{"formula": "KNO", "sg": "P21/m", "xc": "r2SCAN, of the electrons alone, at long wavelengths", "index of refraction (n)": 1.550, "birefringence": 0.213}
{"formula": "Th3P4", "sg": "I-43d", "xc": "r2SCAN", "r2SCAN BTE lattice thermal conductivity along c at 600 K [W m-1 K-1]": 2.18}